DFT results

With DFT-r2SCAN, we obtain for Ga2NiLa8 in C2/m an absolute value of the nuclear quadrupole coupling constant of gallium of 13.0 MHz and a maximum gallium nuclear quadrupole resonance (NQR) frequency of 7.21 MHz.